compound & space group & functional & remark & result \\
\hline
CoCuAl$_2$ & Fm$\bar{3}$m & DFT (PBEsol) & - & cell volume (Z = 4) 192.4 Å³; volume per atom 12.03 Å³ \\
Ta$_2$NbMoCo$_8$ & P3m1 & DFT (PBE) & - & unit cell volume (12 atoms) 151.4 Å³; volume per atom 12.62 Å³ \\
Ca$_6$Zn$_2$Al & Immm & DFT (r2SCAN) & - & unit cell volume (36 atoms) 1113 Å³; volume per atom 30.93 Å³ \\
tellurium trioxide & Pnnm & r2SCAN+rVV10 & - & conventional cell volume 186.7 Å³; number of formula units Z 4 \\
LaPd$_2$SbAs & P4/nmm & HSE12s & - & unit cell volume 210.7 Å³; number of formula units Z 2 \\
TiNbGe$_2$Si$_2$ & F222 & PET-MAD-S 1.6 (machine-learned potential) & - & unit-cell volume 362.8 Å³; number of atoms in the cell 24 \\
AgAuPdSn & P3m1 & DFT (r2SCAN) & - & cell volume V (Z = 1) 74.66 Å³ \\
ThNa₂Br₂I₄ & C2/m & r2SCAN+D3(BJ)-ATM+SOC & doubtful: it relaxed to a cell whose proportions differ from the given one's by over 8% & unit cell volume 741.3 Å³; number of formula units Z 2; volume per atom 41.18 Å³ \\
SiS2 & P63/mmc & optB88-vdW & - & unit cell volume (6 atoms) 110.3 Å³ \\
MoPt$_3$S$_8$ & C2/m & rVV10 & not the ground state & unit cell volume 467.2 Å³; number of atoms in the cell 24; volume per atom 19.46 Å³ \\
Mg$_2$CdHgZnS$_5$ & Cm & PET-OMat-S (machine-learned potential) & - & volume of the unit cell 475.2 Å³; number of formula units Z 2 \\
TaV5O12 & C2/m & DFT (r2SCAN) & - & unit cell volume 366.9 Å³; number of formula units Z 2 \\